DFT results

Task: estimate the DFT-r2SCAN result for ZnGa2O2 in No. 11.
Answer: magnetic moment 0.00 μB per formula unit

Q: What does r2SCAN+rVV10 give for Sc2MnAlBi in No. 194?
A: The net magnetisation per formula unit is 0.00 μ_B.